Simulation summary

orthorhombic CrBiO4 (space group Cmmm, #65) by r2SCAN+U -> computed E_g^dir 0.26 eV, computed electronic band gap E_g with SOC included 0.14 eV